Computed values

Formula; Symmetry; Method; Energy spacing of the two uppermost valence bands [eV]
F5IrSr; C2/c; r²SCAN; 0.05
PdO2 (palladium(IV) oxide); R-3m; r2SCAN+rVV10; 0.74
Ag5BF8; I-4; r²SCAN; 0.12
Li2PbTiO4; Pmn21; r²SCAN; 0.00
K2Re3S6; C2/c; r²SCAN; 0.03
MgP14Sn; Pnma; r²SCAN; 0.00
Rb3LiSi4; Pnma; r²SCAN; 0.00
Na3PmTb2Te6; C2/m; r2SCAN+rVV10; 0.00
CrVO4-type indium(III) phosphate; Cmcm; r²SCAN; 0.30
AlCl4In; Pnma; r2SCAN+rVV10; 0.00
Rb3I2Cl; P-3m1; r2SCAN+rVV10; 0.00
PbAlF5; I4/m; r²SCAN; 0.00
Al2Mg2SSe4; P-3m1; r2SCAN+rVV10; 0.00
BiIn3S6; P21/m; r2SCAN+rVV10; 0.16
CaO4Y2; Pnma; r²SCAN; 0.00
calcium-ferrite-type CaGa2O4; Pnma; r²SCAN; 0.00